Calculated properties

When Na2Tl3PuO6 (C2/m) is calculated with r²SCAN, the energy above the convex hull is 47 meV atom⁻¹, the cohesive energy of the solid is 4.08 eV/atom, the theoretical density is 8.37 g/cm³ and the heat of formation with spin-orbit effects included is -1.705 eV/atom.

When Sr2AgAl4Si3 (P-4m2) is calculated with r²SCAN, the interband imaginary permittivity ε″ at 0.5 eV is 64, the interband imaginary permittivity ε″ at 0.75 eV is 30, the interband imaginary permittivity ε″ at 1 eV is 19, the interband imaginary permittivity ε″ at 1.25 eV is 18, the interband imaginary permittivity ε″ at 1.5 eV is 24 and the interband imaginary permittivity ε″ at 2 eV is 19.

We ran HSE06 on Fr2CuAgTiS4 (C222) (-2% [010] uniaxial strain) and found that its calculated E_gap is 2.62 eV.

We ran PBEsol on Au4Ag4Sn (I4/mmm) and found that its calculated E_gap is 0.00 eV.

We ran r2SCAN+rVV10 on Rb3BP2 (C2/c) (at 300 K) and found that its lattice contribution to the thermal conductivity along a within one grain of size 100 nm is 0.68 W m⁻¹ K⁻¹, its κ_L along b in a single 100 nm grain is 0.46 W m⁻¹ K⁻¹ and its c-axis κ_ph within one 100 nm crystallite is 0.66 W m⁻¹ K⁻¹.

When Cs2TlNpCl6 (Pmmn) is calculated with r2SCAN+U, the ΔH_f is -2.12 eV/atom.

We ran r2SCAN+rVV10 on the (11-20) surface plane of Au2InBi2 (P63/mmc) and found that its γ_surf is 0.61 J m-2.

We ran r²SCAN on CaMgIrSn (Cmc21) and found that its width of the photon-energy range with hyperbolic dispersion is 0.00 eV and its mean imaginary part of the interband dielectric function from 800 to 2500 nm is 31.

When P6/mmm ThNi2(10-11) on I41/amd Mo2N(100) is calculated with r2SCAN+rVV10, the interfacial work of separation is 3.30 J m-2, the smallest cross-interface atomic separation is 1.90 Å and the contact potential difference Φ(film) − Φ(substrate) is -0.725 eV.

We ran r²SCAN on Ca5Ga6O14 (Cmc21) and found that its n(Ga 4s) per atom summed over filled states is 0.5, its occupied Ga 4s band center relative to the valence band maximum is -5.02 eV, its n(Ga 4p) per atom summed over filled states is 0.8, its occupied Ga 4p band center relative to the valence band maximum is -2.83 eV, its n(O 2p) per atom summed over filled states is 5.1 and its occupied O 2p band center relative to the valence band maximum is -1.64 eV.

When ZrSnS3 (Pnma) is calculated with r2SCAN+rVV10 and r2SCAN, the frequency of the strongest IR mode is 172 cm-1, the intensity of the strongest infrared line is 1413 km/mol, the combined IR intensity of all vibrational modes is 3111 km/mol and the highest LO frequency of the IR-active modes is 339 cm-1.

We ran r2SCAN+rVV10 on K6TlBr8 (P-31m) and found that its nearest-neighbour Tl–Br distance is 3.01 Å and its nearest-neighbour K–Br distance is 3.25 Å.